First-principles data

PET-OMAD-S (machine-learned potential) gives C54 TiGe2 (space group #70) ((010) in-plane biaxial strain of +1%) an energy relative to the unstrained cell of 3.099 meV/atom and a mean in-plane stress, positive in tension of 3.130 GPa.

r2SCAN + SOC gives rhombohedral Bi2Sn3Se6 (space group #166) (remark: The undoped crystal's own electrons and holes change the coefficient by 10 μV/K or more up to 10¹⁹ per cm³ at 300 K, up to 10²⁰ at 600 K and up to 10²⁰ at 900 K, and the second set's often at heavier doping and lower temperature too. Those values hang on the overlap, and on giving electrons and holes the same relaxation time. r2SCAN can close a real gap. HSE06 gives these bands a gap of 0.06 eV) a undoped Seebeck coefficient (300 K) of 106 μV/K, a undoped Seebeck coefficient (600 K) of 103 μV/K and a undoped Seebeck coefficient (900 K) of 84 μV/K.

r2SCAN+rVV10 and r2SCAN predicts that orthorhombic Sr2ZnAs2 (space group #36) has a largest shear thickness coupling k2 of 19.2 %, a largest clamped film e31f of 1.37 C/m² and a largest harvesting figure of 11.2 GPa.

r2SCAN+rVV10 predicts that orthorhombic Mg7Bi3N2 (space group #65) has a colour CIELAB (L*) of 67, a colour CIELAB (a*) of -7, a colour CIELAB (b*) of -3 and a colour CIELAB (C*) of 7.

DFT-r2SCAN gives triclinic Bi4MgO8 (space group #2) an energy of the cheapest swap of two unlike atoms of 0.86 eV.

DFT-r2SCAN predicts that cubic Ni6Sn2B (space group #225) has a permittivity at 633 nm (ε1) of -4.4 and a permittivity at 633 nm (ε2) of 12.

DFT-r2SCAN predicts that monoclinic Na2Ag2CuCl6 (space group #12) has a magnetic moment of 0.0 μB per atom.

DFT-PBEsol predicts that TaNbCo3Cu (space group R3m) has a density of states within about 0.4 eV of the Fermi level of 1.337 states/eV per atom.

r2SCAN+rVV10 gives the 99Ru Mössbauer effect in tetragonal Ba2RuZnN (space group #123) an isomer shift against Ru metal (Ru) of 0.02 mm/s, a quadrupole coupling (Ru) of -1.71 mm/s, a field gradient Vzz (Ru) of -22.1 ×10²¹ V/m² and a field gradient's asymmetry (Ru) of 0.00.

r2SCAN+rVV10 predicts that orthorhombic SrCuMnTe3 (space group #63) has a resistivity times mean free path along worst axis of 51.8 ×10⁻¹⁶ Ω m² and a spin polarisation of current of 82 %.

DFT-r2SCAN predicts that the (1 1 0) facet of tetragonal HfZrSi2 (space group #123) (thickness t = 8.0 Å) has a work function of 4.6 eV.

r2SCAN+rVV10 predicts that Pm-3m TbHg(100) on P-4m2 InGaAs2(001) [zincblende (100)] has a shortest distance across of 2.76 Å and an interface dipole of -0.895 eV.

r2SCAN+rVV10 predicts that triclinic C14H26N4 (space group #2) has a bulk modulus of 12 GPa.

r2SCAN+SOC predicts that trigonal Zr2CuZn6 (space group #164) has a density of states within about 0.2 eV of the Fermi level of 0.532 states/eV per atom.

DFT-r2SCAN predicts that cubic perovskite SrGeO3 has an energy above hull of 84 meV/atom, a cohesive energy of 5.28 eV/atom and a density of 6.29 g/cm³. In the lab, SrGeO3 (triclinic, P-1) shows a density of 4.47 g/cm³ (direct density measurement).

DFT-r2SCAN predicts that orthorhombic BaYFeO4 (space group #62) has a mean field temperature of 726 K, a Curie Weiss temperature of -770 K and a magnon bandwidth of 80 meV.